Simulation summary

Q: What does r2SCAN give for CaAgIn6 (Cmmm, orthorhombic)?
A: The real part of the dielectric function at 633 nm is -30 and the imaginary dielectric function ε_2(633 nm) is 18.